Calculated properties

PdRhY2 (Fm-3m, No. 225); DFT (r2SCAN); shear modulus μ: 35.7 GPa; E: 96.2 GPa; Poisson's ratio (μ): 0.35; crystallographic density D_x: 7.78 g/cm^3; incompressibility K: 106 GPa; universal anisotropy: 0.02
orthorhombic barium germanate; DFT (r2SCAN); shear modulus μ: 26.1 GPa; E: 67.8 GPa; Poisson's ratio (μ): 0.30; crystallographic density D_x: 5.02 g/cm^3; incompressibility K: 55.1 GPa; universal anisotropy: 0.44 [expt.: BaGeO3 (hexagonal): density = 4.73 g/cm³]
Co3Ga2La (P6/mmm, No. 191); DFT (r2SCAN); shear modulus μ: 60 GPa; E: 152 GPa
Hg4Li8PbSn3Te16 (Pm, No. 6); r²SCAN+rVV10; shear modulus μ: 10 GPa; E: 26 GPa
AsLaNiO (P4/nmm, No. 129); DFT (r2SCAN); shear modulus μ: 41 GPa
BNbTa (Cmcm, No. 63); DFT (r2SCAN); shear modulus μ: 143 GPa; E: 357 GPa; Poisson's ratio (μ): 0.25; crystallographic density D_x: 11.5 g/cm^3; incompressibility K: 238 GPa; universal anisotropy: 0.04
As2La4SbSe (P2/m, No. 10); r²SCAN+rVV10; shear modulus μ: 40.3 GPa; E: 101 GPa; Poisson's ratio (μ): 0.25; crystallographic density D_x: 6.18 g/cm^3; incompressibility K: 68.6 GPa; universal anisotropy: 1.2
PbS2 (Pa-3); r²SCAN+rVV10; shear modulus μ: 8.5 GPa; E: 24.1 GPa; Poisson's ratio (μ): 0.42; crystallographic density D_x: 5.52 g/cm^3; incompressibility K: 48.7 GPa; universal anisotropy: 1.5
Al3C3Mn4Zr2 (C2/c, No. 15); DFT (r2SCAN); shear modulus μ: 118 GPa; E: 275 GPa; Poisson's ratio (μ): 0.16; crystallographic density D_x: 5.66 g/cm^3; incompressibility K: 136 GPa; universal anisotropy: 0.02
Cs2F4Sr (I4/mmm, No. 139); DFT (r2SCAN); shear modulus μ: 14 GPa; E: 37 GPa
SiC6P2H18Cl4 (P2_1/c, No. 14); r²SCAN+rVV10; shear modulus μ: 6 GPa; E: 16 GPa
DyGa4Ti2 (I4/mmm, No. 139); DFT (r2SCAN); shear modulus μ: 62.0 GPa; E: 155 GPa; Poisson's ratio (μ): 0.25; crystallographic density D_x: 7.24 g/cm^3; incompressibility K: 102 GPa; universal anisotropy: 0.44
B4Nb5Ru10Ti (P4/m, No. 83); DFT (r2SCAN); shear modulus μ: 158 GPa; E: 399 GPa; Poisson's ratio (μ): 0.27; crystallographic density D_x: 9.92 g/cm^3; incompressibility K: 284 GPa; universal anisotropy: 0.03
famatinite-type AsCu3Se4; DFT (r2SCAN); shear modulus μ: 26.3 GPa; E: 70.1 GPa; Poisson's ratio (μ): 0.33; crystallographic density D_x: 5.64 g/cm^3; incompressibility K: 68.6 GPa; universal anisotropy: 0.75 [expt.: shear modulus = 25.2 GPa (298 K, ultrasound), Young's modulus = 70 GPa (298 K), density = 5.61 g/cm³]
ilmenite-type lithium metaarsenate; DFT (r2SCAN); shear modulus μ: 53 GPa; E: 137 GPa
F6PdSrZn (P312, No. 149); DFT (r2SCAN); shear modulus μ: 21.9 GPa; E: 59.5 GPa; Poisson's ratio (μ): 0.36; crystallographic density D_x: 4.58 g/cm^3; incompressibility K: 69.0 GPa; universal anisotropy: 1.3
IrNi3Y4 (Pmm2, No. 25); DFT (r2SCAN); shear modulus μ: 27.9 GPa; E: 75.7 GPa; Poisson's ratio (μ): 0.36; crystallographic density D_x: 7.33 g/cm^3; incompressibility K: 87.5 GPa; universal anisotropy: 0.61
In2LiPt2Sn (P6_3/mmc, No. 194); DFT (r2SCAN); shear modulus μ: 30 GPa; E: 82.5 GPa
NNiSiY (P4/nmm, No. 129); DFT (r2SCAN); shear modulus μ: 85.2 GPa; E: 218 GPa; Poisson's ratio (μ): 0.28; crystallographic density D_x: 5.82 g/cm^3; incompressibility K: 160 GPa; universal anisotropy: 0.37
CGe2V4 (Pbam, No. 55); DFT (r2SCAN); shear modulus μ: 107 GPa; E: 270 GPa; Poisson's ratio (μ): 0.26; crystallographic density D_x: 6.69 g/cm^3; incompressibility K: 183 GPa; universal anisotropy: 0.44
Ag4Ca3Ga4 (Immm, No. 71); DFT (r2SCAN); shear modulus μ: 24.2 GPa; E: 63.4 GPa; Poisson's ratio (μ): 0.31; crystallographic density D_x: 5.85 g/cm^3; incompressibility K: 48.8 GPa; universal anisotropy: 1.5
Gd3InN (Pm-3m, No. 221); r²SCAN+rVV10; shear modulus μ: 62 GPa; E: 152 GPa
Bi6TaO12 (R-3); DFT (r2SCAN); shear modulus μ: 30.7 GPa; E: 81.1 GPa; Poisson's ratio (μ): 0.32; crystallographic density D_x: 9.27 g/cm^3; incompressibility K: 76.1 GPa; universal anisotropy: 1.8
Cu2Si (Cmmm); DFT (r2SCAN); shear modulus μ: 47.1 GPa; E: 128 GPa; Poisson's ratio (μ): 0.36; crystallographic density D_x: 7.21 g/cm^3; incompressibility K: 155 GPa; universal anisotropy: 0.55
Ge4LaNi2Sr (Amm2, No. 38); DFT (r2SCAN); shear modulus μ: 51.1 GPa; E: 129 GPa; Poisson's ratio (μ): 0.26; crystallographic density D_x: 6.75 g/cm^3; incompressibility K: 88.1 GPa; universal anisotropy: 0.19
Ba3MgSi2 (Ibam, No. 72); DFT (r2SCAN); shear modulus μ: 15.8 GPa; E: 39.5 GPa; Poisson's ratio (μ): 0.25; crystallographic density D_x: 3.92 g/cm^3; incompressibility K: 25.9 GPa; universal anisotropy: 0.62
Fe3B (P42/n); DFT (r2SCAN); shear modulus μ: 105 GPa; E: 270 GPa [expt.: Fe3B (amorphous): Young's modulus = 185 GPa (at magnetic saturation)]
AuGeS3Sc (Cmcm, No. 63); DFT (r2SCAN); shear modulus μ: 29.4 GPa; E: 75.2 GPa; Poisson's ratio (μ): 0.28; crystallographic density D_x: 5.45 g/cm^3; incompressibility K: 52.6 GPa; universal anisotropy: 1.4
Ca2MnSb2 (Cmc2_1, No. 36); r²SCAN+rVV10; shear modulus μ: 22.6 GPa; E: 57.0 GPa; Poisson's ratio (μ): 0.26; crystallographic density D_x: 4.39 g/cm^3; incompressibility K: 35.7 GPa; universal anisotropy: 1.3
MgCrV(PO4)2F2 (P-1); r²SCAN+U; shear modulus μ: 61.5 GPa; E: 154 GPa; Poisson's ratio (μ): 0.25; crystallographic density D_x: 3.39 g/cm^3; incompressibility K: 98.9 GPa; universal anisotropy: 1.2
cubic dysprosia; r²SCAN+rVV10; shear modulus μ: 67 GPa; E: 177 GPa [expt.: shear modulus = 64.4 GPa (Mn2O3 type, polycrystal, 298 K, resonance), Young's modulus = 170.5 GPa (ceramic, pore-free)]
Ti5Si2Te (I4/mcm); DFT (r2SCAN); shear modulus μ: 96.6 GPa; E: 236 GPa; Poisson's ratio (μ): 0.22; crystallographic density D_x: 5.39 g/cm^3; incompressibility K: 140 GPa; universal anisotropy: 0.08